r2SCAN gives ThAsH (space group P-6m2, no. 187) a net magnetic moment of 0.00 μB per formula unit.
r2SCAN+rVV10 gives PdTeS (space group Cc) a net magnetic moment of 0.00 μB per formula unit.
r2SCAN+rVV10 predicts that GaAlTe$_{2}$ (space group P-6m2, no. 187) has a net magnetic moment of 0.00 μB per formula unit.
PBEsol+SOC predicts that PuAu$_{5}$ (space group P6/mmm, no. 191) (remark: another spin order may be lower) has a net magnetic moment of 5.28 μB per formula unit.
HSE06 predicts that KTmO2 (space group P63/mmc) (remark: 4f moments left out) has a net magnetic moment of 0.00 μB per formula unit.
PBEsol predicts that Lu$_{2}$Fe$_{3}$Ru (space group P6$_{3}$/mmc, no. 194) has a net magnetic moment of 0.00 μB per formula unit.
r2SCAN+rVV10 gives SrHfS$_{4}$ (space group P2$_{1}$, no. 4) a net magnetic moment of 0.00 μB per formula unit.
PBE predicts that RhCo2Pt3 (space group P4/mmm) (remark: another spin order may be lower) has a net magnetic moment of 4.80 μB per formula unit.
rev-vdW-DF2 predicts that MoSnTe$_{4}$ (space group Cmc2$_{1}$, no. 36) (remark: another spin order may be lower) has a net magnetic moment of 0.62 μB per formula unit.
r2SCAN+rVV10 predicts that WC-type ZrTe has a net magnetic moment of 0.00 μB per formula unit.
r2SCAN gives PtCdSn (space group P4/nmm, no. 129) a net magnetic moment of 0.00 μB per formula unit.
r2SCAN gives Li$_{4}$Pd$_{3}$Pt (space group P-6m2, no. 187) a net magnetic moment of 0.00 μB per formula unit.